Simulation summary

According to r2SCAN, Ag2GaGeS4 (I-4) has an EFG Vzz (Ga) of 0.15 ×10²¹ V/m², an EFG asymmetry parameter η at the Ga site of 0.00, an absolute value of the nuclear quadrupole coupling constant of gallium of 0.610 MHz, a highest Ga NQR frequency of 0.305 MHz, an EFG Vzz (Ge) of -0.76 ×10²¹ V/m² and an EFG asymmetry parameter η at the Ge site of 0.00. At the r2SCAN+D4 level, monoclinic AuPS2 (Pm) shows a hole effective mass (harmonic mean over directions) of 0.826 mₑ.